Calculated properties

Calculations on Tl3Pu2VS6 in C2/m with r2SCAN meta-GGA yield an E_form of -1.3 eV per atom.
With r2SCAN meta-GGA, we obtain for SrMgNI in P63mc an E_form of -1.1 eV per atom.
With PBE0, we obtain for Zr7Ti(P2O7)8 in P-1 an E_form of -2.8 eV per atom.
Calculations on RhAuIn4 in P4/mmm with r2SCAN meta-GGA yield an E_form of -0.4 eV per atom.
With r2SCAN meta-GGA, we obtain for KBaBiO4 in I4mm an E_form of -1.8 eV per atom.
With r2SCAN meta-GGA, we obtain for SrLaNiCoO6 in I-4 an E_form of -2.2 eV per atom.
Calculations on FrCs2NbO4 in I-42m with r2SCAN meta-GGA yield an E_form of -2.3 eV per atom.
Calculations on IrO2(NO2)(NO3) in P312 with r2SCAN+rVV10 yield an E_form of -0.3 eV per atom.
Calculations on TlMg16Ga7P8N32 in Cm with r2SCANh yield an E_form of -0.9 eV per atom.
With GGA-PBEsol, we obtain for NaFeI4 in I-4 an E_form of -0.7 eV per atom.
Calculations on CoNi4Ag3 in Cmmm with r2SCAN meta-GGA yield an E_form of 0.3 eV per atom.
Calculations on Sc3RuGa2 in P4/mmm with r2SCAN meta-GGA yield an E_form of -0.7 eV per atom.
Calculations on CsTlFe2Cl8 in C2/m with r2SCAN+U+rVV10 yield an E_form of -1.3 eV per atom.
Calculations on BaYCuTe3 in Cmcm with r2SCAN+rVV10 yield an E_form of -1.5 eV per atom.
Calculations on Pt2CoAl3 in P4/mmm with GGA-PBEsol yield an E_form of -0.8 eV per atom.
With rVV10, we obtain for B2 MgAg in Pm-3m an E_form of -0.2 eV per atom. Experimentally, it has a formation enthalpy of -37.6 kJ/mol (B2).
Calculations on RbVTe2 in C2/c with r2SCAN+rVV10 yield an E_form of -0.8 eV per atom.
Calculations on Sc3S in R-3c with SevenNet-l3i5 (machine-learned potential) yield an E_form of -0.8 eV per atom.
Calculations on Cs8CmO6 in P-1 with r2SCAN+rVV10 yield an E_form of -1.6 eV per atom.
Calculations on ScIrIn2 in Cmcm with r2SCAN meta-GGA yield an E_form of -0.6 eV per atom.
Calculations on LuCu2O4 in C2/c with r2SCAN+U yield an E_form of -1.9 eV per atom.
Calculations on Mn4Pt15Sn in P4/mmm with r2SCAN meta-GGA yield an E_form of -0.5 eV per atom.
Calculations on CoSbS in P213 with r2SCANh yield an E_form of -0.3 eV per atom.
With GGA-PBEsol, we obtain for Pd5Hg2Sn in P4/mmm an E_form of -0.4 eV per atom.